First-principles data

According to r2SCAN+rVV10, AgAl2Se4 (space group No. 82) has a magnetic moment per formula unit of 0.87 μB. At the DFT-r2SCAN level, CoBC4N4 (space group C2/c) shows a magnetic moment per formula unit of 0.00 μB. At the DFT-r2SCAN level, Al3NbO12P2 (space group No. 20) shows a magnetic moment per formula unit of 0.00 μB. According to DFT-PBE, hexagonal Gd2O2S (remark: other calculations of this phase find no net moment) has a magnetic moment per formula unit of 14.0 μB. At the DFT-r2SCAN level, MnO3Pd2 (space group No. 40) shows a magnetic moment per formula unit of 0.00 μB. At the r2SCAN+rVV10 level, Nb2CBi2 (space group R-3m) shows a magnetic moment per formula unit of 0.00 μB. At the vdW-DF2 level, TiOCl (space group Pmmn) (remark: in its own antiferromagnetic order) shows a magnetic moment per formula unit of 0.00 μB. At the DFT-PBE level, Au2Si5Sn2V4 (space group No. 12) shows a magnetic moment per formula unit of 0.1 μB. According to DFT-PBEsol, CoFe2Pt (space group No. 47) (remark: another spin order may be lower) has a magnetic moment per formula unit of 7.26 μB. According to DFT-PBE, ThPtBi (space group F-43m) has a magnetic moment per formula unit of 0.00 μB. According to DFT-PBE, YNiAl4Si2 (space group R-3m) has a magnetic moment per formula unit of 0.00 μB. According to r2SCAN+U, AlO4Ru (space group No. 13) has a magnetic moment per formula unit of 0.00 μB.